Formula, Space group, System, Method, Remark, Result, experiment
LiZnN, F-43m, -, DFT (r2SCAN), signs depend on the cell's orientation, second-harmonic generation coefficient d14 -24.5 pm/V, -
Cs2CuCl2F4, I4/mmm, -, DFT (r2SCAN), -, Cu NQCC (absolute value) 1.84 MHz; highest pure quadrupole resonance frequency of copper 0.922 MHz; main component V_zz of the EFG tensor at Cl 53.4 ×10²¹ V/m²; Cl-site field-gradient asymmetry parameter 0.00; Cl NQCC (absolute value) 105 MHz; highest pure quadrupole resonance frequency of chlorine 52.7 MHz, -
BaGe(BO3)2, R-3, -, DFT (r2SCAN), -, E above hull 30 meV/atom; crystal binding energy relative to isolated atoms 6.11 eV/atom; ρ 4.63 g/cc, -
CaIrO3-type MgSiO3, -, "point defect Pt_Si, 25% Pt", hybrid DFT (HSE06), -, calculated widest gap in the density of states around E_F 3.936 eV; calculated occupied-unoccupied gap 3.936 eV, "undoped MgSiO3 (enstatite, Pbca): band gap 8.8 eV (300 K, normal-incidence specular reflectance)"
Cu4Au2Al, Cmmm, -, DFT (r2SCAN), -, bulk elastic modulus 137 GPa, -
RbTlSiSeS2, C2/m, -, r2SCAN+rVV10, -, conduction-band effective mass along b 0.84 mₑ; electron m* at 11° relative to [10−1] 0.85 mₑ; electron m* at 11° relative to [101] 2.6 mₑ, -
ordered InAs0.75P0.25, Pmm2, -, DFT (r2SCAN), -, ρ 5.34 g/cc; energy above the convex hull of competing phases 3 meV/atom; crystal binding energy relative to isolated atoms 3.08 eV/atom, -
TcH3C2O2Cl2, P-1, -, r2SCAN+rVV10, -, C44 8.8 GPa; C55 10.5 GPa; C66 10.2 GPa; C14 -4.5 GPa; C15 -1.3 GPa; C16 -1.4 GPa, -
Y2MnScS6, P2_1/c, -, DFT (r2SCAN), -, net magnetic moment μ 0.00 Bohr magnetons per atom, -
Ca6MnSc(BO3)6, P-1, -, r2SCAN+U, -, G-modulus 42 GPa; Young's modulus of elasticity 104 GPa, -
Ba2MnSbO6, I4/mmm, -, r2SCAN+U, -, saturation magnetic polarisation J_s 0.35 T, -
Rh2AuAl, P4/mmm, -, DFT (r2SCAN), -, V/N 14.6 A^3/atom, -
Ba3BiO, Pm-3m, "+2% biaxial strain in the (111) plane, other dimensions held", vdW-DF3-opt1, -, "near-Fermi-level density of states (DOS, window half-width ≈ 0.2 eV) 0.553 states/eV per atom; strain energy 7.046 meV/atom; average in-plane normal stress (+ tensile, − compressive) 1.814 GPa", -
β-PrZnPO, R-3m, at 300 K, DFT (r2SCAN), -, frequency at which the normalised accumulated lattice thermal conductivity reaches 50% 55 cm^-1; frequency at which the normalised accumulated lattice thermal conductivity reaches 90% 117 cm^-1, -
MgRu2Ge2, I4/mmm, "(100) face, 8.4 Å film", PET-OMAD-S (machine-learned potential), -, surface energy 1.79 J/m^2, -
Ba2BeP2, Ibam, (110) face, DFT (r2SCAN), -, surface energy 0.44 J/m^2, -
hexagonal Ge2Sb2Te5, P-3m1, -, r2SCAN+rVV10, -, total DOS at the Fermi energy calculated with SOC 0.03 per eV per atom, -
IrGaAl, Pnma, Mössbauer hyperfine parameters of 193Ir, DFT (r2SCAN), -, isomer shift (IS) at the Ir site relative to Ir metal -0.16 mm/s, -
Cs2PbMnCl6, Fm-3m, -, r2SCAN+U+rVV10, -, highest spin moment in any atom-centred sphere 4.46 μB, -
CsK2Mg2F7, I4/mmm, -, DFT (r2SCAN), -, Bader volume averaged over Cs sites 26.3 Å³; Bader volume averaged over K sites 19.1 Å³; Bader volume averaged over Mg sites 4.7 Å³; Bader volume averaged over F sites 14.8 Å³, -
ordered AuGaTe1.5Se0.5, C2, -2.4% biaxial strain in the (001) plane, DFT (LDA), -, calculated band gap E_g 0.00 eV, -
NbMnPd14, P4/mmm, -, DFT (r2SCAN), -, ΔH_f -0.24 eV/atom, -
Mn2Rh3Ga, Cmmm, -, DFT (r2SCAN), -, highest spin moment in any atom-centred sphere 3.92 μB, -
CdCON2H4Cl2, P-1, "point defect Vac_Cl, site 2i at 0.29 0.5 0.68, in equilibrium with the phases into which the crystal would decompose", r2SCAN+rVV10 with HSE06 band edges, -, midgap formation energy 1.19 eV, -